Simulation summary

- PbSnTe2 [P4/mmm], electrons in the conduction band: r²SCAN + spin-orbit coupling (remark: The undoped crystal's own electrons and holes change the coefficient by 10 μV/K or more up to 10¹⁹ per cm³ at 300 K, up to 10¹⁹ at 600 K and up to 10²⁰ at 900 K, and the second set's often at heavier doping and lower temperature too. Those values, of which some even have their sign reversed, hang on the gap, and on giving electrons and holes the same relaxation time. r2SCAN usually makes a gap too narrow. HSE06 gives these bands a gap of 0.04 eV) thermopower at 300 K for a doping level of 1e+20 cm⁻³ -37 μV K⁻¹
- trigonal Mg(OH)2(0001) grown on cubic Ir(111): r²SCAN+rVV10 (remark: carriers leaked into the film; this method missed its lab check) out-of-plane static εr of the film 4.22
- Hf3Zr3TaOs2 [I4mm]: DFT (r2SCAN) average volume per atom 19.8 Å^3/atom
- BiInO3 [Pna21], Sn on In's site, in the growth that favours it most: r²SCAN with HSE06 band edges (remark: further charges may be stable) defect formation energy at the valence band maximum (q = +1) -1.92 eV